DFT results

Calculations on NaMnP [P4/nmm] (at 600 K) with r2SCAN meta-GGA yield a 50% quantile of the κL-weighted phonon frequency distribution for a 100 nm grain size of 78 cm^-1 and a 90% quantile of the κL-weighted phonon frequency distribution for a 100 nm grain size of 164 cm^-1. Calculations on MgCd2O3 [P-3m1] (at a temperature of 300 K) with r2SCAN meta-GGA yield a 50% quantile of the κL-weighted phonon frequency distribution for a 100 nm grain size of 99 cm^-1 and a 90% quantile of the κL-weighted phonon frequency distribution for a 100 nm grain size of 296 cm^-1. Calculations on Nb4SiTe4 [Pbam] (at a temperature of 600 K) with r2SCAN+rVV10 yield a 50% quantile of the κL-weighted phonon frequency distribution for a 100 nm grain size of 45 cm^-1 and a 90% quantile of the κL-weighted phonon frequency distribution for a 100 nm grain size of 306 cm^-1. Calculations on ZnMnCr4S8 [F-43m] (at a temperature of 300 K) with r2SCAN meta-GGA yield a 50% quantile of the κL-weighted phonon frequency distribution for a 100 nm grain size of 83 cm^-1 and a 90% quantile of the κL-weighted phonon frequency distribution for a 100 nm grain size of 194 cm^-1.